DFT results

LiBe2F5 (space group P21)
functional: r2SCAN+rVV10
static dielectric constant κ: 4.3

RuO2 (space group P42/mnm), +2.25% uniaxial strain along [110]
functional: GFN1-xTB (tight binding)
strain energy per atom: 3.943 meV per atom
uniaxial tensile stress (negative in compression): 4.385 GPa

InI (space group Cmcm), (1 0 0) face, d_slab = 7.1 Å
functional: LDA
calculated band gap: 1.68 eV

SrPb2Cl6 (space group P-62m)
functional: G0W0 with spin-orbit coupling
calculated band gap: 4.46 eV

NaLiSi3O7 (space group C2221), gap: HSE06, wavelength: 589, thickness: 500
functional: r2SCAN with independent particles and HSE06's gap
difference in optical absorption threshold between polarizations: 0.11 eV
α at λ = 589 nm: 0.00 per μm
high-frequency dielectric constant ε_∞ in the independent-particle approximation: 2.30
constringence: 79.0

Ti2Se2S (space group Immm), wavelength: 633, thickness: 200
functional: GGA-PBEsol
minimum ħω_p over polarizations: 3.22 eV
optical reflectivity at a wavelength of 633 nm: 38 %
plasmonic quality factor −ε_1/ε_2 at 633 nm: 0.00
CIELAB lightness: 71
CIE a*: -4
colour coordinate b*: -3

Cs2Be3TeS3 (space group Cc)
functional: r2SCAN+rVV10
magnetic moment per atom: 0.00 μ_B/atom

Sc2VIr5B2 (space group P4/mbm)
functional: r²SCAN
crystal density: 13.87 g/cm3
decomposition energy (negative if stable): 20 meV per atom
cohesive energy (E_coh): 6.93 eV atom⁻¹
N(E_F): 0.24 per eV per atom

NaNi2As2 (space group I4/mmm)
functional: BEEF-vdW
formation energy from the elements: -0.32 eV atom⁻¹

YRu2Si2 (space group I4/mmm)
functional: GGA-PBEsol
magnetic moment per atom: 0.00 μ_B/atom

CaCN2 (space group R-3m)
functional: HSE06
calculated direct gap E_g^dir: 5.68 eV

TlTcCl4 (space group C2/m)
functional: r²SCAN
crystal density: 4.89 g/cm3
decomposition energy (negative if stable): 79 meV per atom
cohesive energy (E_coh): 3.28 eV atom⁻¹

TiMoBAs (space group P-3m1)
functional: r²SCAN
formation energy from the elements: -0.58 eV atom⁻¹

ThMn2Al20 (space group Fd-3m)
functional: r²SCAN
formation energy from the elements: -0.15 eV atom⁻¹

CuGaSe2 (dopant: Li, doping density: 10^18.5/cm³, growth: 650 °C at anion share 1 and Cu share 1)
functional: VASP (PBEsol with hybrid band edges)
log10 of the hole concentration in cm⁻³: 17.86
acceptor energy level: 0.0408 eV
log10(compensating charge concentration [cm^-3]): 19.93
thermodynamic supersaturation: -0.605 eV

AuZnGa (space group F-43m)
functional: r²SCAN
magnetic moment per atom: 0.00 μ_B/atom

rhombohedral PbZrO3 (space group R3c)
functional: r²SCAN
ε_inf: 5.51
lowest optical phonon frequency at Γ: 52 1/cm
top of the phonon spectrum at Γ with the LO–TO correction applied: 786 1/cm
expt.: PbZrO3 (Pbam): electronic permittivity = 4.8

ordered MgTe0.75Se0.25 (space group Cm)
functional: LDA
CBM effective mass: 0.20 m_e

BaMn3CuAs3 (space group Cmmm), transition: Néel
functional: r2SCAN fit to orders
Weiss temperature θ from a fit to spin-configuration energies: -1987 K

ordered Hf0.5Ti0.5Si (space group Amm2)
functional: r²SCAN
formation energy from the elements: -0.80 eV atom⁻¹

LiPrAl2 (space group Cmcm)
functional: r²SCAN
formation energy from the elements: -0.24 eV atom⁻¹

Cd3SSe2 (space group Imm2)
functional: GGA-PBEsol
formation energy from the elements: -0.58 eV atom⁻¹

B2 PdCu (space group Pm-3m), pressure: 20 GPa
functional: r²SCAN
remark: doubtful
average DOS within approximately ±0.2 eV of the Fermi level: 0.555 states/eV per atom

RbGdPt6Be2 (space group P6/mmm)
functional: r²SCAN
maximum on-site magnetic moment: 7.02 μ_B
magnetisation μ_0M: 0.39 T
abs((N_↑ − N_↓)/(N_↑ + N_↓)) at E_F: 7 %
energetic preference for ferromagnetism over the lowest-lying alternative ordering: 0.0 meV per magnetic atom